Simulation summary

RhCo4 [I4/mmm, #139], (110) slab, 3.6 Å slab by PBEsol+DMFT → linear specific heat coefficient γ 199.15 mJ/(mol K²)
Ti2Ru3IrAl2 [I-4m2, #119] by PBEsol+DMFT → linear specific heat coefficient γ 9.696 mJ/(mol K²)
MoPd5Cu2 [Fmmm, #69] by PBEsol+DMFT → linear specific heat coefficient γ 21.456 mJ/(mol K²)
Nb3AsN [Pm-3m, #221] by PBEsol+DMFT → linear specific heat coefficient γ 3.945 mJ/(mol K²)